DFT results

Within r2SCAN, Ta$_{3}$Ru$_{3}$Pt$_{2}$ in Pmmm is found to have a unit cell volume (8 atoms) of 123.3 Å³.

Within PBE+D3(BJ), AuAlNCl in R3m (remark: doubtful) is found to have a cell volume V (hexagonal axes) of 230.8 Å³ and a number of formula units Z of 3.

Within PET-MAD-S 1.6 (machine-learned potential), Ti$_{2}$Nb$_{3}$Mo$_{3}$ in Pmm2 is found to have a volume of the unit cell of 134.7 Å³ and a number of atoms in the cell of 8.

NdGaO3 in Pnma was studied in PBE0, where its cell volume (20 atoms) equals 231.0 Å³.

Within MEAM (force field), MnFe2Co in Immm is found to have a conventional cell volume of 92.87 Å³ and a number of atoms in the cell of 8.

Ca2PtH4 in I4/mmm was studied in r2SCAN+SOC, where its volume of the conventional unit cell (14 atoms) equals 170.2 Å³ and its volume per atom equals 12.16 Å³.

Within r2SCAN0, Rb$_{3}$Nb$_{2}$AsSe$_{11}$ in Cc is found to have a unit cell volume of 2065 Å³ and a number of atoms in the cell of 68.

Within PBEsol, RuNi$_{2}$Ga$_{3}$ in P4/mmm is found to have a cell volume of 74.49 Å³ and a number of atoms in the cell of 6.